Np1 O12 Rb2 W3 (space group R-3m, #166) was studied in HSE06, where its calculated E_gap equals 2.28 eV.